DFT results

Ir5Tl in #65 by HSE => unit cell volume 182.0 Å³, number of formula units Z 2, volume per atom 15.17 Å³
γ-CsPbI3 in Pnma by HSE => cell volume 950.1 Å³, number of atoms in the cell 20
kesterite-type Li2CuPS4 by HSEsol => unit cell volume (16 atoms) 291.9 Å³
TbEr3Br6 in #10 by r²SCAN+rVV10 => unit-cell volume (20 atoms) 577.0 Å³, volume per atom 28.85 Å³
NiV2O6 in #12 by r²SCAN+U => unit cell volume (18 atoms) 198.5 Å³
B2 CdY by optB88-vdW => unit cell volume (Z = 1) 52.61 Å³, volume per atom 26.30 Å³
KAlTe2 in #140 by SG4 => cell volume V 493.9 Å³, number of atoms in the cell 16
ScGa3Al2 in #164 by r²SCAN => unit cell volume 203.0 Å³, number of atoms in the cell 12
Ni4Ga3 in #148 by r²SCAN => cell volume (hexagonal axes, Z = 6) 491.4 Å³, volume per atom 11.70 Å³
MoPt3Si2 in P4/mmm by r²SCAN => cell volume 86.70 Å³, number of formula units Z 1
Hf2Te in #139 by TM => unit cell volume 126.9 Å³, number of atoms in the cell 6, volume per atom 21.15 Å³
ZrNbAl6 in #65 by r²SCAN-L => unit cell volume 262.8 Å³, number of atoms in the cell 16, volume per atom 16.43 Å³
Co9Ge in R32 by r²SCAN => volume of the unit cell (hexagonal axes, 60 atoms) 671.4 Å³
Ta2WO7 in P21/c by r²SCAN+rVV10 => unit cell volume 930.4 Å³, number of atoms in the cell 80
TaInSe2 in P-6m2 by MACE-MPA-0 (machine-learned potential) => unit cell volume (4 atoms) 96.81 Å³, volume per atom 24.20 Å³
AgAl5 in #10 by PET-OMat-S (machine-learned potential) => unit cell volume 100.1 Å³, number of atoms in the cell 6, volume per atom 16.69 Å³